Simulation summary

Calculations on LuNiSi2P (space group Cmmm) (no spin) with r2SCAN meta-GGA yield an atomic volume of 15.3 Å³ per atom.